[GGA-PBEsol] monoclinic Al1 Cu1 S1 Te1 (#5) (remark: doubtful: it relaxed to a cell whose proportions differ from the given one's by over 8%): volume of the unit cell (16 atoms) = 355.7 Å³
[rigid-ion Morse (force field)] tetragonal O8 Ti3 Zr1 (#115): volume of the unit cell = 146.6 Å³, number of formula units Z = 1, volume per atom = 12.22 Å³
[GGA-PBEsol] tetragonal Nb1 Ru2 (#139): unit-cell volume (6 atoms) = 89.17 Å³
[EAM (force field)] cubic Al1 Mo1 Ni1 W1 (#216): volume of the conventional unit cell (16 atoms) = 246.5 Å³